We ran HSE on rhombohedral Bi13O20 (R3, no. 146) and found that its calculated band gap is 2.38 eV.
When orthorhombic AgCdVO4 (Cmcm, no. 63) is calculated with r²SCAN, the bulk modulus is 109 GPa.
We ran LDA on cubic Be5Co (F-43m, no. 216) (remark: without LO-TO splitting) and found that its highest zone-center phonon frequency is 1010 cm⁻¹.
When cubic CsGeCl3 (Pm-3m) is calculated with r2SCAN+rVV10, the calculated least direct gap is 0.85 eV.
We ran HSE on CsTl4Cl5 (P4/mmm) and found that its calculated band gap is 3.13 eV.
When Fe2UO6 (P21) is calculated with r²SCAN, the density is 6.94 g/cm³, the energy above competing phases is 47 meV/atom and the cohesive energy is 5.87 eV/atom.
We ran GGA-PBEsol on hexagonal NaAu2 (P6/mmm, no. 191) and found that its resistivity times mean free path, ρλ (in the basal plane) is 13.51 10⁻¹⁶ Ω m² and its resistivity times mean free path, ρλ (along c) is 9.091 10⁻¹⁶ Ω m².
We ran GGA-PBEsol on hexagonal Sc3Mg (P6_3/mmc, no. 194) (remark: the magnetic order is undecided) and found that its net magnetic moment is 0.16 μB per atom.
When cubic Ca3Mg (Pm-3m, no. 221) is calculated with PET-OMAD, the rise of pressure for each kelvin at fixed volume and 300 K by a learned potential is 1.53 MPa/K.
When orthorhombic PrYO3 (Pnma, no. 62) is calculated with r²SCAN, the volume is 15.1 Å³ per atom.
When rhombohedral CoNiSi4 (R-3m, no. 166) is calculated with r²SCAN, the phonon-limited resistivity at 300 K along the best direction in r2SCAN is 6.51 μΩ cm, the ratio of the highest to the lowest resistivity by direction in r2SCAN is 1.04, the phonon-limited resistivity at 77 K by Ziman's formula in r2SCAN is 0.52 μΩ cm, the rise of the phonon-limited resistivity with temperature at 300 K is 0.428 % per K, the Drude lifetime of the electrons at 300 K in r2SCAN is 22.1 fs and the plasma energy in r2SCAN is 5.81 eV.
We ran PBEsol on In2O3: In2O3 with 1 Ga, 1 Sn and 1 H added, and 2 In and 1 O removed, in charge state +2, structure 77e9ba and found that its energy from the start is -0.32 eV.